At the DFT-r2SCAN level, LaZr2Ge (lanthanum zirconium germanide) (Cmcm) shows a unit-cell volume (16 atoms) of 405.6 Å³. At the DFT-r2SCAN level, VNi6Ga (P4/mmm) shows a unit cell volume of 87.36 Å³, a number of formula units Z of 1 and a volume per atom of 10.92 Å³. According to PET-OMat-S (machine-learned potential), ZnPb2HgS4 (P-42m) has a volume of the unit cell (8 atoms) of 234.9 Å³. According to DFT-r2SCAN, intermetallic La2In3 (P4/mbm) has a unit-cell volume of 303.2 Å³ and a number of formula units Z of 2. According to rev-vdW-DF2, WSCl4 (P-1) has a volume of the conventional unit cell (12 atoms) of 306.7 Å³. According to DFT-PBEsol, TiAg4Al (Cmmm) has a volume of the unit cell of 193.5 Å³ and a number of formula units Z of 2. At the DFT-PBEsol level, SnGe5S2Te4 (Cm) shows a unit cell volume (24 atoms) of 595.9 Å³ and a volume per atom of 24.83 Å³. According to DFT-PBEsol, CuAl2-type AgIn2 has a cell volume V (12 atoms) of 261.5 Å³ and a volume per atom of 21.79 Å³. According to TM, ordered AlP0.8As0.2 (R-3m) has a unit cell volume (hexagonal axes) of 483.0 Å³ and a number of atoms in the cell of 30. According to DFT-PBE, HgZnGaP2 (mercury zinc gallium phosphide) (P2/m) has a cell volume V of 97.11 Å³, a number of formula units Z of 1 and a volume per atom of 19.42 Å³. At the PET-OMat-S (machine-learned potential) level, SrHfO3 (Pnma) shows a unit-cell volume (20 atoms) of 277.2 Å³. At the DFT-HSE06 level, Ca4Sb2Te (I-42d) shows a unit-cell volume of 855.1 Å³ and a number of atoms in the cell of 28. At the DFT-r2SCAN level, chalcopyrite BeSnAs2 shows a unit-cell volume (16 atoms) of 355.8 Å³. According to r2SCANh, gamma-Ca2GeO4 has a unit cell volume (28 atoms) of 402.1 Å³ and a volume per atom of 14.36 Å³. According to PET-OMAD-S (machine-learned potential), InGaAl2N4 (Pm) has a unit cell volume of 94.85 Å³, a number of atoms in the cell of 8 and a volume per atom of 11.86 Å³. At the DFT-PBEsol level, B2 FeCo (Pm-3m) shows a unit cell volume (2 atoms) of 22.19 Å³. At the vdW-DF-C09 level, K6Au4BrCl (I4/mmm) shows a cell volume V (24 atoms) of 676.3 Å³ and a volume per atom of 28.18 Å³. According to DFT-r2SCAN, intermetallic ZrRh6Au2 (Immm) has a volume of the unit cell of 274.4 Å³ and a number of atoms in the cell of 18. According to DFT-PBEsol, intermetallic TiFe (Cmmm) has a unit cell volume of 151.4 Å³ and a number of atoms in the cell of 12. At the DFT-r2SCAN level, Ti2V2O9 (C2/m) shows a unit-cell volume of 649.0 Å³ and a number of formula units Z of 4. At the r2SCAN+rVV10 level, PdNb2S6 (palladium niobium sulfide) (C2/m) shows a conventional cell volume (Z = 2) of 350.1 Å³. According to DFT-r2SCAN, CaPdGa (Pnma) has a cell volume V (12 atoms) of 241.3 Å³. According to DFT-PBE, Sr2ZrO4 (strontium zirconium oxide) (Pbam) has a unit cell volume of 214.6 Å³, a number of atoms in the cell of 14 and a volume per atom of 15.33 Å³. At the DFT-r2SCAN level, MnAl2VSe5 (Pm) shows a conventional cell volume (Z = 2) of 415.4 Å³.